Calculated properties

Calculations on the Sb2Te2Se/GaSe vdW heterojunction with HSE06 with r²SCAN's spin-orbit shift yield a calculated band gap of the bottom layer of 2.98 eV and a calculated band gap of the top layer of 0.762 eV.
With HSE06 with r²SCAN's spin-orbit shift, we obtain for BiTeI on BiClTe a calculated band gap of the bottom layer of 1.54 eV and a calculated band gap of the top layer of 1.17 eV.
With HSE06 with r²SCAN's spin-orbit shift, we obtain for YOI on PtSe2 a calculated band gap of the bottom layer of 1.74 eV and a calculated band gap of the top layer of 4.44 eV.
With HSE06 with r²SCAN's spin-orbit shift, we obtain for the Bi2Te3/GaS vdW heterojunction a calculated band gap of the bottom layer of 3.30 eV.